## CaSc2O4 [Cmcm], Li on Ca's site
r²SCAN with HSE06 band edges results
zero-phonon transition energy for electron capture by the q = 0 defect: 3.59 eV
lattice reorganization energy λ (e⁻ capture, initial q = 0): 1.20 eV
average vibrational quantum for electron capture by a centre of charge 0: 57 meV
Huang–Rhys factor (lower bound) for electron capture in the 0 charge state: 21.2
classical electron capture barrier ΔE_b (initial charge 0): 1.20 eV
PL peak position for radiative electron capture by the 0 charge state: 2.39 eV

## B₂₄CMg₂ [P-4n2], aluminum dopant on a carbon site (AlC)
r²SCAN with HSE06 band edges results
remark: further charges may be stable
ZPL energy for hole capture by the -1 charge state: 1.73 eV
d_FC (hole capture, initial charge state -1): 0.32 eV
average phonon energy ⟨ħω⟩ for hole trapping at a defect of charge -1: 72 meV
lower limit on the Huang–Rhys factor for hole capture by a center of charge -1: 4.4
classical barrier ΔE_b for non-radiative hole capture in the -1 charge state: 1.56 eV
peak emission energy E_em for hole capture at charge -1 (if radiative): 1.41 eV

## diamond (carbon), chromium interstitial (Crᵢ)
DD-RSH-CAM results
ZPL energy for hole capture by the -1 charge state: 3.89 eV
d_FC (hole capture, initial charge state -1): 0.16 eV
average phonon energy ⟨ħω⟩ for hole trapping at a defect of charge -1: 96 meV
classical barrier ΔE_b for non-radiative hole capture in the -1 charge state: 21.69 eV
peak emission energy E_em for hole capture at charge -1 (if radiative): 3.73 eV
full width at half maximum of the emission band at 300 K for hole capture at charge -1: 0.30 eV

## Al₂AsP [P-4m2], interstitial phosphorus (Pᵢ)
r²SCAN with HSE06 band edges results
ZPL energy for hole capture by the 0 charge state: 0.97 eV
d_FC (hole capture, initial charge state 0): 0.80 eV
average phonon energy ⟨ħω⟩ for hole trapping at a defect of charge 0: 16 meV
lower limit on the Huang–Rhys factor for hole capture by a center of charge 0: 49.9
classical barrier ΔE_b for non-radiative hole capture in the 0 charge state: 0.01 eV

## AlInN₂ [Pna2₁], interstitial aluminum (Alᵢ)
r²SCAN with HSE06 band edges results
remark: further charges may be stable
ZPL energy for hole capture by the +2 charge state: 2.34 eV
d_FC (hole capture, initial charge state +2): 0.88 eV
peak emission energy E_em for hole capture at charge +2 (if radiative): 1.46 eV
full width at half maximum of the emission band at 300 K for hole capture at charge +2: 0.57 eV

## wurtzite beryllium oxide [P6₃mc], lithium interstitial (Liᵢ)
DFT-HSE06 results
remark: further charges may be stable
ZPL energy for hole capture by the 0 charge state: 8.53 eV
d_FC (hole capture, initial charge state 0): 2.95 eV
average phonon energy ⟨ħω⟩ for hole trapping at a defect of charge 0: 92 meV
lower limit on the Huang–Rhys factor for hole capture by a center of charge 0: 31.9
classical barrier ΔE_b for non-radiative hole capture in the 0 charge state: 2.64 eV
peak emission energy E_em for hole capture at charge 0 (if radiative): 5.58 eV

## Ba₂CsO₁₀Ta₃ [P4/mmm], titanium dopant on a tantalum site (TiTa), Wyck. 1d, x/a = 0.5, y/b = 0.5, z/c = 0.5
r²SCAN with HSE06 band edges results
remark: further charges may be stable
zero-phonon transition energy for electron capture by the q = 0 defect: 2.41 eV
lattice reorganization energy λ (e⁻ capture, initial q = 0): 1.03 eV
average vibrational quantum for electron capture by a centre of charge 0: 55 meV
Huang–Rhys factor (lower bound) for electron capture in the 0 charge state: 18.7
classical electron capture barrier ΔE_b (initial charge 0): 0.46 eV
PL peak position for radiative electron capture by the 0 charge state: 1.38 eV

## Hf2(CN2)N2 [P-3m1], Hf vacancy
r²SCAN with HSE06 band edges results
zero-phonon transition energy for electron capture by the q = +2 defect: 1.80 eV
lattice reorganization energy λ (e⁻ capture, initial q = +2): 1.13 eV
average vibrational quantum for electron capture by a centre of charge +2: 94 meV
classical electron capture barrier ΔE_b (initial charge +2): 0.10 eV